Calculated properties

Calculations on VRu2IrO8 (space group No. 6) with r2SCAN (remark: another spin order may be lower) yield a total magnetic moment per formula unit of 0.72 μB.